monoclinic La1 O6 Ra2 Ta1 (space group #12) / r2SCAN meta-GGA / ρ: 8.60 g/cm³
amorphous Ge17As13Se43Te27 / r²SCAN+rVV10 (remark: a learned potential made the glass) / mass density: 4.694 g/cm³ / elastic modulus: 15.101 GPa / mean coordination: 2.490 / average bond distance: 2.491 Å / ΔE$_{f}$: -0.064 eV per atom
hexagonal Ga1 Se1 (space group #187) / r²SCAN+rVV10 / ρ: 5.02 g/cm³ / energy relative to competing phases: -91 meV per atom / cohesive energy per atom: 3.53 eV per atom [measured: Ga1 Se1 (phase not stated): density 5.03 g/cm³ (298 K)]
a-In$_{0.63}$Ge$_{0.24}$Zn$_{0.13}$O$_{1.56}$ / r²SCAN+rVV10 (remark: a learned potential made the glass) / mass density: 6.233 g/cm³ / elastic modulus: 102.768 GPa / mean cation coordination number: 5.271 / average bond distance: 2.068 Å / ΔE$_{f}$: -1.766 eV per atom
Nb5WV4 (space group P4/mmm) / DFT (PBEsol) / ρ: 9.099 g/cm³ / ⟨d$_{NN}$⟩: 2.719 Å / lattice constant a: 3.153 Å / lattice parameter c: 15.64 Å / average V-site bond length (8 nearest neighbors): 2.717 Å
tetragonal Co2 Pt1 Ti3 (space group #123) / DFT (PBEsol) / ρ: 9.401 g/cm³ / ⟨d$_{NN}$⟩: 2.569 Å / lattice constant a: 2.835 Å / lattice parameter c: 10.04 Å / average Pt-site bond length (14 nearest neighbors): 2.897 Å
trigonal O6 Pb1 Si1 Te1 (space group #149) / r2SCAN meta-GGA / ρ: 6.471 g/cm³ / ⟨d$_{NN}$⟩: 1.901 Å / lattice constant a: 4.971 Å / lattice parameter c: 5.502 Å / average Si-site bond length (6 nearest neighbors): 1.802 Å
a-Te$_{0.53}$Ge$_{0.32}$Sb$_{0.15}$ / r²SCAN+rVV10 (remark: a learned potential made the glass) / mass density: 5.641 g/cm³ / elastic modulus: 25.245 GPa / mean coordination: 2.876 / average bond distance: 2.783 Å / ΔE$_{f}$: 0.045 eV per atom
orthorhombic Al2 As1 Ga2 N2 P1 (space group #38), superlattice period 1 + 1 / r2SCAN meta-GGA / ρ: 4.359 g/cm³ / ⟨d$_{NN}$⟩: 2.081 Å / lattice constant a: 3.509 Å / lattice parameter b: 7.165 Å / lattice parameter c: 9.917 Å / average distance d$_{avg}$ from Ga to the 2 nearest atoms: 2.085 Å
triclinic Cu1 O6 Ta1 V1 (space group #2), 67% unlike-species pairs, P$\bar{1}$ ordering / r2SCAN meta-GGA (remark: not the ground state) / ρ: 6.234 g/cm³ / ⟨d$_{NN}$⟩: 1.800 Å / lattice constant a: 5.153 Å / lattice parameter b: 6.458 Å / lattice parameter c: 7.150 Å
cubic Pr3 Pt3 Sb4 (space group #220) / r2SCAN meta-GGA / ρ: 9.96 g/cm³ / energy relative to competing phases: 38 meV per atom / density of states at the Fermi level: 0.70 per eV per atom
orthorhombic Cu1 O6 Te1 Zn2 (space group #73) / r²SCAN+U / ρ: 6.28 g/cm³ / energy relative to competing phases: 27 meV per atom
Ba2LaBiO6 (space group I4/m) / r2SCAN meta-GGA / ρ: 7.00 g/cm³
trigonal In1 Ru3 Sc2 (space group #164) / r2SCAN meta-GGA / ρ: 8.62 g/cm³ / energy relative to competing phases: 37 meV per atom / cohesive energy per atom: 5.31 eV per atom / density of states at the Fermi level: 0.77 per eV per atom
Ca$_{0.59}$Zr$_{0.2}$Mg$_{0.16}$P$_{0.05}$ metallic glass / r2SCAN meta-GGA (remark: a learned potential made the glass; the alloy has partly unmixed) / mass density: 2.31 g/cm³
a-La$_{0.51}$Al$_{0.37}$Si$_{0.12}$O$_{1.56}$ / a learned potential / mass density: 4.793 g/cm³ / atomic number density ρ$_{0}$: 67.688 atoms/nm³ / mean cation coordination number: 5.597
tetragonal Co1 Pd2 (space group #141) / r2SCAN meta-GGA / ρ: 10.80 g/cm³ / energy relative to competing phases: 42 meV per atom / cohesive energy per atom: 4.29 eV per atom / density of states at the Fermi level: 0.71 per eV per atom
ZrTi2O (space group Cmmm) / r2SCAN meta-GGA / ρ: 5.69 g/cm³ / energy relative to competing phases: -29 meV per atom / cohesive energy per atom: 6.03 eV per atom / density of states at the Fermi level: 0.57 per eV per atom
tetragonal Cu2 Ta1 (space group #139) / r2SCAN meta-GGA / ρ: 12.46 g/cm³ / ⟨d$_{NN}$⟩: 2.568 Å / lattice constant a: 2.773 Å / lattice parameter c: 10.68 Å / average Ta-site bond length (12 nearest neighbors): 2.747 Å
tetragonal Mo1 Rh1 Ru1 W1 (space group #123), superlattice period 2 + 2 / r2SCAN meta-GGA / ρ: 13.69 g/cm³ / ⟨d$_{NN}$⟩: 2.735 Å / lattice constant a: 2.757 Å / lattice parameter c: 15.45 Å / average distance d$_{avg}$ from Rh to the 12 nearest atoms: 2.754 Å / average distance d$_{avg}$ from Ru to the 12 nearest atoms: 2.742 Å
In2B5N4As3 (space group Cm) / r2SCAN meta-GGA / ρ: 5.077 g/cm³ / ⟨d$_{NN}$⟩: 1.752 Å / lattice constant a: 20.15 Å / lattice parameter b: 2.719 Å / lattice parameter c: 7.142 Å / β angle of the conventional unit cell: 109.4 deg
orthorhombic Cd3 Ni2 Sc2 (space group #65) / r2SCAN meta-GGA / ρ: 7.07 g/cm³ / energy relative to competing phases: 9 meV per atom / cohesive energy per atom: 3.28 eV per atom / density of states at the Fermi level: 0.44 per eV per atom
V6W5Ir (space group Immm) / r2SCAN meta-GGA / ρ: 13.75 g/cm³ / energy relative to competing phases: 29 meV per atom / cohesive energy per atom: 6.47 eV per atom / density of states at the Fermi level: 0.45 per eV per atom
tetragonal Hf2 Pd1 Pt1 (space group #123) / r2SCAN meta-GGA / ρ: 15.08 g/cm³ / ⟨d$_{NN}$⟩: 2.866 Å / lattice constant a: 4.684 Å / lattice parameter c: 3.306 Å / average Hf-site bond length (12 nearest neighbors): 3.014 Å
tetragonal Au8 Mn1 (space group #139) / r²SCAN+rVV10 / ρ: 17.67 g/cm³ / energy relative to competing phases: 12 meV per atom / cohesive energy per atom: 3.87 eV per atom / density of states at the Fermi level: 0.36 per eV per atom
orthorhombic Mg1 Sc2 (space group #63) / r2SCAN meta-GGA / ρ: 2.64 g/cm³
tetragonal Ni2 Pt4 Si3 (space group #139) / r2SCAN meta-GGA / ρ: 12.65 g/cm³ / energy relative to competing phases: 50 meV per atom / cohesive energy per atom: 5.74 eV per atom / density of states at the Fermi level: 0.32 per eV per atom
Fe$_{0.83}$P$_{0.17}$ metallic glass / r2SCAN meta-GGA (remark: a learned potential made the glass; some cells are partly ordered) / mass density: 7.20 g/cm³
monoclinic Cr1 F6 Li3 (space group #14) / r²SCAN+U / ρ: 3.23 g/cm³ / energy relative to competing phases: 20 meV per atom
amorphous Ga45In30Zn25 oxide / r²SCAN+rVV10 (remark: a learned potential made the glass) / mass density: 5.891 g/cm³ / elastic modulus: 107.206 GPa / mean cation coordination number: 4.828 / average bond distance: 2.004 Å / ΔE$_{f}$: -1.839 eV per atom
SiN2 (space group Pa-3), -1.2% biaxial strain in the (001) plane / r2SCAN meta-GGA / ρ: 4.342 g/cm³ / ⟨d$_{NN}$⟩: 1.600 Å / shortest N–X distance (X in the first shell): 1.465 Å / longest center-to-vertex distance in the N coordination polyhedron: 1.465 Å / relative change in the (001) interplanar spacing: 0.444 %
monoclinic B13 C4 N13 (space group #9) / r²SCAN+rVV10 / ρ: 2.33 g/cm³ / energy relative to competing phases: 36 meV per atom / cohesive energy per atom: 7.02 eV per atom